SrCa2Ga3 (Cmmm); DFT (r2SCAN); volume per atom: 25.9 Å³/atom
AgZn2InS4 (I-42m); hybrid DFT (HSE06); calculated minimum direct energy gap: 2.204 eV